1. triclinic La2SbO5 (space group P-1): r2SCAN+rVV10 crystallographic density Dx 6.39 g/cm³, energy relative to the most stable decomposition products 74 meV atom⁻¹, E_coh 6.17 eV per atom